DFT results

- ZnRuGa (No. 47), using the MgRuGa cell parameters: HSE06 theoretical band-gap energy 0.0 eV